Computed values

We ran r²SCAN with HSE06 band edges on Cl vacancy in CuAlCl4 [P-42c] and found that its transition level ε(+1/0) measured from the VBM is 1.98 eV, its transition level ε(+1/0) measured down from the CBM is 2.52 eV, its transition level ε(0/-1) measured from the VBM is 2.02 eV and its transition level ε(0/-1) measured down from the CBM is 2.47 eV.
We ran r²SCAN+rVV10 on a tetragonal Sr₃SiO₅ (101)/hexagonal CdS (101̄0) junction and found that its interfacial work of separation is 0.991 J m-2, its d_min (film–substrate) is 2.10 Å and its interface dipole Δ is -1.38 eV.
We ran r²SCAN+rVV10 on K₂₁Sm₅Th₃Sb₁₆ [R3, rhombohedral] and found that its volume is 42.6 Å³ per atom.
We ran G₀W₀@r²SCAN, before the exciton on Mg₂AlNbO₆ [R3, rhombohedral] and found that its computed fundamental gap from G0W0 without electron–hole interaction is 6.14 eV.
When PtN2O2 [R-3m] (+4.5% biaxial strain in the (0001) plane, other dimensions held) is calculated with BEEF-vdW, the computed Eg is 1.11 eV.
We ran DFT (r2SCAN) on YRuGe2 [Immm] and found that its color coordinate L* is 71, its color coordinate a* is 3, its b* value is 1 and its CIE 1976 a,b chroma is 3.
We ran DFT (r2SCAN) on Sr₅Ca₄Mg₂ [Pbam, orthorhombic] and found that its volume is 45.3 Å³ per atom.
We ran HSE06 + spin-orbit coupling on mobile electrons in γ-CaSO₄ [P6₄22, hexagonal] and found that its absolute Seebeck coefficient S(T = 900 K) at doping level N = 1e+18 cm⁻³ is -578 μV/K, its absolute Seebeck coefficient S(T = 900 K) at doping level N = 1e+19 cm⁻³ is -380 μV/K, its absolute Seebeck coefficient S(T = 900 K) at doping level N = 1e+20 cm⁻³ is -192 μV/K and its absolute Seebeck coefficient S(T = 900 K) at doping level N = 1e+21 cm⁻³ is -63 μV/K.
We ran optB88-vdW on LaN [P6₃/mmc, hexagonal] (lattice parameters set to YN values) and found that its N(E) within ~0.2 eV of EF is 0.243 states/eV per atom and its mean Fermi speed is 3.551 10⁵ m/s.
When Hf₃TiN₄ [Pm3̄m, cubic] is calculated with DFT (r2SCAN), the volume is 11.2 Å³ per atom.
We ran r²SCAN with HSE06 band edges on yttrium-site zirconium in zircon-type YAsO₄ (optimal growth conditions for forming the defect) and found that its energy of defect formation with the Fermi level at the gap centre is 0.09 eV.
When CoNi₅Si₃ [I4̄m2, tetragonal] is calculated with DFT-PBEsol, the volume is 12.0 Å³ per atom.